DFT results

HSE run on TiNb2O7 in P1 finished: volume of the conventional unit cell (Z = 6) = 792.6 Å³, volume per atom = 13.21 Å³
HSE run on GaZn2Nb in P4/mmm, #123 finished: volume of the unit cell = 60.64 Å³, number of atoms in the cell = 4
GGA-PBEsol run on AlIn6As6Sb in R3m, #160 finished: unit-cell volume (hexagonal axes) = 1187 Å³, number of atoms in the cell = 42
r²SCAN run on Mn2Si in Pnma, #62 finished: cell volume (Z = 4) = 148.6 Å³
MACE-MPA-0 (machine-learned potential) run on PtCs2H6 in Fm-3m, #225 finished: cell volume = 721.9 Å³, number of formula units Z = 4
r²SCAN-L run on TaPt5 in P-62m finished: unit cell volume (6 atoms) = 95.19 Å³
GGA-PBEsol run on In2CuAg in Pmm2, #25 finished: volume of the conventional unit cell = 74.55 Å³, number of formula units Z = 1
GGA-PBEsol run on tetragonal BaNi2As2 in I4/mmm finished: conventional cell volume = 194.4 Å³, number of formula units Z = 2
GGA-PBEsol run on PbSnZr2Sr2Ba2O12 in P-4m2, #115 finished: volume of the conventional unit cell = 288.7 Å³, number of formula units Z = 1
r²SCAN run on Ca3Cu2Zn2P4 in P-3m1 finished: volume of the unit cell = 204.8 Å³, number of atoms in the cell = 11, volume per atom = 18.62 Å³
r²SCAN run on GaInCu2O4 in P-3m1, #164 finished: cell volume = 98.75 Å³, number of formula units Z = 1
r²SCAN run on NbO5P in P4_12_12, #92 finished: conventional cell volume = 404.9 Å³, number of atoms in the cell = 28
GGA-PBEsol run on PdSnTe in F-43m finished: unit cell volume = 285.8 Å³, number of atoms in the cell = 12
rev-vdW-DF2 run on Sn2MoS6 in R-3, #148 finished: unit cell volume (hexagonal axes, 27 atoms) = 583.5 Å³
r²SCAN+rVV10 run on Pb3As2Te2S4 in R-3m, #166 finished: unit cell volume (hexagonal axes) = 855.7 Å³, number of formula units Z = 3
r²SCAN run on Fe5MnMo2B2 in P4/mbm, #127 finished: volume of the unit cell (20 atoms) = 216.4 Å³
LDA run on ScN in P-6m2 finished: volume of the unit cell = 22.17 Å³, number of formula units Z = 1
N12 run on L12 Co3Nb finished: unit cell volume = 46.32 Å³, number of atoms in the cell = 4
r²SCAN+rVV10 run on Bi2La6Sb3Se in C2/m, #12 finished: unit cell volume (24 atoms) = 821.0 Å³
r²SCAN+rVV10 run on Nb4Cu4LiCs10AsTe20 in C2, #5 finished: unit cell volume (Z = 2) = 3104 Å³, volume per atom = 38.80 Å³
EAM (force field) run on Cu5Ti in Cmmm, #65 (remark: doubtful: it relaxed to a cell whose proportions differ from the given one's by over 8%) finished: cell volume (Z = 2) = 156.8 Å³, volume per atom = 13.06 Å³
r²SCAN run on RbClF6 in R-3m finished: volume of the unit cell (hexagonal axes) = 377.7 Å³, number of atoms in the cell = 24, volume per atom = 15.74 Å³
r²SCAN+rVV10 run on Ge2Y2Te5 in P-3m1, #164 finished: unit cell volume = 278.2 Å³, number of formula units Z = 1
GGA-PBEsol run on ordered Ta0.375Nb0.625C in P3m1, #156 finished: cell volume V = 181.4 Å³, number of atoms in the cell = 16
r²SCAN run on Ti2Al in Cmcm finished: unit-cell volume (Z = 4) = 200.0 Å³
r²SCAN run on AgZn8Ga5 in I-4 finished: volume of the conventional unit cell (Z = 2) = 473.5 Å³, volume per atom = 16.91 Å³
r²SCAN run on InNi8Pb7I8O48 in P1, #1 finished: unit cell volume = 954.7 Å³, number of atoms in the cell = 72, volume per atom = 13.26 Å³
r²SCAN run on A15 AuTa3 finished: cell volume (Z = 2) = 141.7 Å³, volume per atom = 17.72 Å³
r²SCAN run on SnLa3O6 in R-3, #148 finished: cell volume (hexagonal axes) = 1051 Å³, number of formula units Z = 6, volume per atom = 17.52 Å³
HSE run on PtPd2CoTe6 in R-3, #148 finished: cell volume (hexagonal axes) = 685.8 Å³, number of formula units Z = 3, volume per atom = 22.86 Å³
GGA-PBEsol run on B3 BeSe finished: cell volume (8 atoms) = 134.9 Å³, volume per atom = 16.87 Å³
BEEF-vdW run on MnCu2Ni in P4/mmm finished: unit cell volume (Z = 1) = 49.95 Å³, volume per atom = 12.49 Å³